DFT results

r2SCAN run on YbS2 [Pa-3] finished: magnetic moment = 0.00 μB/atom